First-principles data

compound  space group  theory  remark  result
BaO6TiY2  P6_3/mcm  r2SCAN meta-GGA  -  volume of the conventional unit cell (Z = 2) 360.0 Å³; volume per atom 18.00 Å³
FeNi3  I4/mmm  DFT (PBE)  -  volume of the unit cell 88.84 Å³; number of atoms in the cell 8; volume per atom 11.11 Å³
AlMgNaS3  C2/c  DFT (PBEsol)  -  cell volume V (Z = 4) 491.4 Å³; volume per atom 20.48 Å³
Mo3S4SeTe  Cm  rVV10  -  unit-cell volume 367.1 Å³; number of atoms in the cell 18; volume per atom 20.39 Å³
S2SeTeW2  Imm2  DFT (PBEsol)  -  unit cell volume (24 atoms) 490.3 Å³; volume per atom 20.43 Å³
Sc4Ir3Ag  P4/mmm  r2SCAN meta-GGA  -  volume of the conventional unit cell 139.4 Å³; number of formula units Z 1
Nb5Cu  P4/mmm  r2SCAN+SOC  -  volume of the unit cell (Z = 1) 101.8 Å³
Ni10HgAu  C2/m  r2SCAN meta-GGA  doubtful  volume of the unit cell (Z = 2) 286.1 Å³
CuLaMgZn  F-43m  SCAN  -  volume of the conventional unit cell 332.3 Å³; number of atoms in the cell 16
Ba2OPbSr  P4/mmm  r2SCAN meta-GGA  -  unit cell volume (5 atoms) 159.5 Å³; volume per atom 31.89 Å³
Cu2InPd2Sn  I4mm  DFT (PBEsol)  -  conventional cell volume (12 atoms) 195.7 Å³
FeNiSi2  P4/mmm  MACE-MPA-0 (machine-learned potential)  -  unit cell volume 42.37 Å³; number of atoms in the cell 4; volume per atom 10.59 Å³
rock-salt cadmium sulfide  Fm-3m  DFT-LDA  -  volume of the conventional unit cell 153.8 Å³; number of atoms in the cell 8
delafossite copper indium oxide  -  r2SCAN+rVV10  -  unit cell volume (hexagonal axes, 12 atoms) 162.4 Å³
Hg2Zr  I4/mmm  r2SCAN+rVV10  -  unit-cell volume 125.8 Å³; number of atoms in the cell 6; volume per atom 20.96 Å³
LaO7ScSi2  C2  PET-MAD-S 1.6+D3(BJ) (machine-learned potential)  -  conventional cell volume 277.4 Å³; number of atoms in the cell 22
Cd4SF6  Fd-3m  r2SCAN meta-GGA  -  volume of the unit cell 1405 Å³; number of atoms in the cell 88; volume per atom 15.97 Å³
FeSi-type chromium monogermanide  -  MACE-MPA-0 (machine-learned potential)  -  volume of the unit cell (Z = 4) 110.1 Å³
HfSi4Ta3  Pmmm  PET-OMAD-S (machine-learned potential)  -  unit-cell volume 126.7 Å³; number of formula units Z 1; volume per atom 15.83 Å³
AuBaAs  P-6m2  DFT (PBEsol)  -  volume of the unit cell 79.70 Å³; number of formula units Z 1; volume per atom 26.57 Å³
AlGaO5Si  Pnma  r2SCAN meta-GGA  -  cell volume V 342.4 Å³; number of formula units Z 4
α-chromia  -  HSE06 hybrid DFT  -  volume of the conventional unit cell (hexagonal axes, Z = 6) 288.3 Å³
Na3O8P2Y  C2/m  r2SCAN meta-GGA  -  volume of the conventional unit cell (28 atoms) 347.5 Å³; volume per atom 12.41 Å³
TaVNi6  Cmmm  r2SCAN meta-GGA  -  cell volume (16 atoms) 183.3 Å³
Co3Ti4W  P4/mmm  r2SCAN meta-GGA  -  unit cell volume 109.4 Å³; number of atoms in the cell 8
Ba4BiO12Pb3  P2/m  r2SCAN meta-GGA  -  unit-cell volume (Z = 1) 319.4 Å³
N2WZn  P6_3/mmc  r2SCAN meta-GGA  -  unit cell volume 78.64 Å³; number of atoms in the cell 8
AgCdCuS4Sn  I-4  DFT (PBEsol)  -  unit cell volume (16 atoms) 354.4 Å³; volume per atom 22.15 Å³
CuGaO8W2  P2  DFT (PBEsol)  -  unit cell volume (Z = 1) 127.9 Å³
PdSe4Te  P2/m  DFT (PBEsol)  -  unit cell volume 134.3 Å³; number of formula units Z 1
AsGa6P5  Cm  GFN1-xTB (tight binding)  -  cell volume 545.3 Å³; number of atoms in the cell 24
Ag3AuCa2Ge2S4Se4  P2  DFT (PBEsol)  doubtful: it relaxed to a cell whose proportions differ from the given one's by over 8%  unit cell volume 366.1 Å³; number of atoms in the cell 16